Calculated properties

Compound; Space group; Theory; Result
Sc3Pt; Cmcm; r2SCAN meta-GGA; "electron occupation of the 3d subshell per scandium atom 1.8; EF-referenced center of mass of the occupied Sc 3d partial DOS -1.51 eV; electron occupation of the 5d subshell per platinum atom 9.0; EF-referenced center of mass of the occupied Pt 5d partial DOS -3.99 eV"
CuSbOSe; No. 26; r2SCAN meta-GGA; "electron occupation of the 2p subshell per oxygen atom 5.0; occupied O 2p band centre relative to the VBM -5.70 eV; electron occupation of the 4p subshell per selenium atom 4.7; occupied Se 4p band centre relative to the VBM -3.68 eV"
GaAl2Te3; No. 12; r2SCAN+rVV10; "electron occupation of the 5p subshell per tellurium atom 4.3; occupied Te 5p band centre relative to the VBM -2.72 eV"
Li2SrCu2As2; No. 166; r2SCAN meta-GGA; "electron occupation of the 3d subshell per copper atom 9.8; EF-referenced center of mass of the occupied Cu 3d partial DOS -3.22 eV; electron occupation of the 4s subshell per arsenic atom 1.7; EF-referenced center of mass of the occupied As 4s partial DOS -11.48 eV; electron occupation of the 4p subshell per arsenic atom 4.7; EF-referenced center of mass of the occupied As 4p partial DOS -3.30 eV"
InRuI6; C2; r2SCAN+rVV10; "electron occupation of the 5s subshell per indium atom 1.1; occupied In 5s band centre relative to the VBM -6.00 eV; electron occupation of the 5p subshell per indium atom 1.7; electron occupation of the 4d subshell per ruthenium atom 7.0; occupied Ru 4d band centre relative to the VBM -2.07 eV; electron occupation of the 5p subshell per iodine atom 5.1"
NaPuMo2O8; No. 82; r2SCAN+U; "electron occupation of the 2p subshell per oxygen atom 4.8; occupied O 2p band centre relative to the VBM -4.35 eV"
AgInGeO4; I-4; r2SCAN meta-GGA; "electron occupation of the 4s subshell per germanium atom 0.5; occupied Ge 4s band centre relative to the VBM -7.59 eV; electron occupation of the 4p subshell per germanium atom 1.0; occupied Ge 4p band centre relative to the VBM -4.60 eV; electron occupation of the 2p subshell per oxygen atom 5.0; occupied O 2p band centre relative to the VBM -3.15 eV"
C22H36CoN6O12; No. 2; r2SCAN+rVV10; "electron occupation of the 2p subshell per nitrogen atom 3.3; occupied N 2p band centre relative to the VBM -5.74 eV; electron occupation of the 1s subshell per hydrogen atom 0.6; occupied H 1s band centre relative to the VBM -6.25 eV; electron occupation of the 3d subshell per cobalt atom 7.2; occupied Co 3d band centre relative to the VBM -1.76 eV"
Ti6MnIn2; P-62m; r2SCAN meta-GGA; "electron occupation of the 3d subshell per titanium atom 2.9; EF-referenced center of mass of the occupied Ti 3d partial DOS -1.25 eV; electron occupation of the 3d subshell per manganese atom 5.8; EF-referenced center of mass of the occupied Mn 3d partial DOS -2.48 eV; electron occupation of the 5s subshell per indium atom 1.2; EF-referenced center of mass of the occupied In 5s partial DOS -5.87 eV"
LaCuAl6; No. 123; r2SCAN meta-GGA; "electron occupation of the 3p subshell per aluminum atom 2.2; EF-referenced center of mass of the occupied Al 3p partial DOS -3.60 eV"
Sn; I4/m; r2SCAN meta-GGA; "electron occupation of the 5s subshell per tin atom 1.6; EF-referenced center of mass of the occupied Sn 5s partial DOS -6.76 eV; electron occupation of the 5p subshell per tin atom 2.4; EF-referenced center of mass of the occupied Sn 5p partial DOS -3.16 eV"
CuAlTeO6; No. 102; r2SCAN meta-GGA; "electron occupation of the 3d subshell per copper atom 8.9; occupied Cu 3d band centre relative to the VBM -3.86 eV; electron occupation of the 3p subshell per aluminum atom 0.6; occupied Al 3p band centre relative to the VBM -4.71 eV; electron occupation of the 5s subshell per tellurium atom 0.7; occupied Te 5s band centre relative to the VBM -10.27 eV"